Calculated properties

formula & symmetry & case & theory & remark & result \\
\hline
Lu3TlC & Pm-3m, no. 221 & - & r2SCAN+SOC & The undoped crystal's own electrons and holes change the coefficient by 10 μV/K or more up to 10²⁰ per cm³ at 300 K, up to 10²⁰ at 600 K and up to 10²¹ at 900 K, and the second set's often at heavier doping and lower temperature too. Those values, of which some even have their sign reversed, hang on the overlap, and on giving electrons and holes the same relaxation time. r2SCAN can close a real gap. HSE06 gives these bands no gap & undoped conductivity over relaxation time (300 K) 9.3 ×10¹⁸ per Ω m s; undoped conductivity over relaxation time (600 K) 12 ×10¹⁸ per Ω m s; undoped conductivity over relaxation time (900 K) 17 ×10¹⁸ per Ω m s \\
Mg4Rh7P6 & Im-3m, no. 229 & - & r2SCAN+rVV10, with independent particles & - & film's extinction coefficient k at 365 nm 2.77; film's refractive index n at 365 nm 2.19 \\
Ba2TmCu3O6 & P4/mmm, no. 123 & - & r2SCAN & - & bulk over shear modulus 2.20; longitudinal sound speed 4.96 km/s; transverse sound speed 2.64 km/s; mean sound speed 2.95 km/s; Debye temperature 360 K; minimum lattice thermal conductivity 0.96 W/(m K) \\
Fe9ZnGe2 & I4/mmm, no. 139 & - & r2SCAN & - & shear modulus 45 GPa \\
Cu3Ni3Te8 & R-3m, no. 166 & - & r2SCAN & - & electrons per atom (filled shells, Cu 3d) 9.7; band centre from the Fermi level (filled shells, Cu 3d) -3.21 eV; electrons per atom (filled shells, Ni 3d) 8.8; band centre from the Fermi level (filled shells, Ni 3d) -2.57 eV; electrons per atom (filled shells, Te 5s) 1.9; band centre from the Fermi level (filled shells, Te 5s) -11.79 eV \\
BaY4S6 & Cmcm & (100) surface, ending in BaY4S6 over BaY4S6 & r2SCAN & - & outer atoms move out from slab middle (Ba) 0.04 Å; outer atoms move out from slab middle (Y) -0.30 Å \\
MgTaIr2 & Pmmm & - & LDA & - & density of states within about 0.2 eV of the Fermi level 0.437 states/eV per atom; mean Fermi velocity 5.945 10⁵ m/s \\
MgRhGe & P4/nmm, no. 129 & - & r2SCAN & - & density 6.53 g/cm³; energy above competing phases 32 meV/atom; cohesive energy 4.25 eV/atom; states at Fermi level 0.40 per eV per atom \\
delta-strontium metasilicate & - & interstitial Sr & r2SCAN with HSE06 band edges & further charges may be stable & unpaired electrons (charge +2) 0.00; unpaired electrons (charge +1) 1; unpaired electrons (charge 0) 0.00 \\
TiSnO4 & Cm, no. 8 & H interstitial, at the allowed chemical potentials that minimize its formation energy & r2SCAN with HSE06 band edges & further charges may be stable & formation energy with Fermi level in mid gap -0.23 eV \\
CaRhF6 & R-3 & (0001) surface, ending in 3 F over Rh, from the bulk band edges & r2SCAN & - & surface ionization energy 9.13 eV \\
BaCa2CoF8 & P2/m, no. 10 & - & r2SCAN+U shifted to the HSE06 gap & - & onset of direct absorption at 1 per μm 6.46 eV; calculated onset above band gap 0.87 eV; onset of direct absorption at 10 per μm 8.63 eV; direct absorption at 589 nm 0.00 per μm; efficiency of an ideal solar cell 0.5 μm thick by direct absorption 0.0 % \\
bixbyite yttrium oxide & - & substitutional Ge impurity at the Y site complexed with an O vacancy & r2SCAN & - & binding energy (positive if they attract) (Ge_Y(+1) + v_O(+2) → Ge_Y–v_O(+3)) 0.61 eV; binding energy (positive if they attract) (Ge_Y(+1) + v_O(0) → Ge_Y–v_O(+1)) 2.52 eV; binding energy (positive if they attract) (Ge_Y(-1) + v_O(0) → Ge_Y–v_O(-1)) 1.25 eV \\
olivine-type CaMnGeO4 & - & - & r2SCAN & - & magnetic moment 0.00 μB/atom \\
La3AgSnS7 & P6_3, no. 173 & - & r2SCAN & - & elastic constant (C11) 103 GPa; elastic constant (C12) 33.9 GPa; elastic constant (C13) 48.6 GPa; elastic constant (C33) 80.5 GPa; elastic constant (C44) 33.6 GPa \\
Th2Cu7Ga3 & P2/m & - & r2SCAN & - & phonon-limited resistivity at 300 K along the best direction in r2SCAN 23.78 μΩ cm \\